Formula; Space group; Case; Theory; Result
MgZnZrO₄(001) surface; Imma; outermost layer Zn, subsurface 2 O and, on the other side, outermost layer Zr₂O₄, subsurface Zn; r2SCAN meta-GGA; "surface energy averaged over both terminations 1.36 J/m²; energy of filled surface states above the top of the valence band 1.28 eV; mean surface stress (f_xx + f_yy)/2 (tension positive) 0.1 N/m"
Pt₂CuAl(100) surface; P4/mmm; outermost layer PtAl, subsurface PtCu and, on the other side, outermost layer PtCu, subsurface PtAl; r2SCAN meta-GGA; "surface energy averaged over both terminations 2.12 J/m²; mean surface stress (f_xx + f_yy)/2 (tension positive) 2.3 N/m"
La₂In(0001) surface; P6̄m2; outermost layer half a layer of La, subsurface LaIn; r2SCAN meta-GGA; "surface energy averaged over both terminations 0.87 J/m²; mean surface stress (f_xx + f_yy)/2 (tension positive) 0.8 N/m"
AgInCr₄Se₈(110) surface; F4̄3m; outermost layer half a layer of Se, subsurface Cr and, on the other side, outermost layer half a layer of Se, subsurface AgInCr₂Se₄; r2SCAN meta-GGA; "surface energy averaged over both terminations 0.80 J/m²; mean surface stress (f_xx + f_yy)/2 (tension positive) -0.2 N/m"
La₂YHfAs₄(101̄) surface; P2/m; outermost layer As, subsurface LaY and, on the other side, outermost layer LaHfAs₂, subsurface As; r2SCAN+rVV10; "surface energy averaged over both terminations 0.86 J/m²; mean surface stress (f_xx + f_yy)/2 (tension positive) 1.3 N/m"
La₃Co₂B₂N₃(110) surface; I4/mmm; outermost layer 2 Co, subsurface La₃B₂N₃ and, on the other side, outermost layer La₃B₂N₃, subsurface 2 Co; r2SCAN meta-GGA; "surface energy averaged over both terminations 1.24 J/m²; mean surface stress (f_xx + f_yy)/2 (tension positive) 2.0 N/m"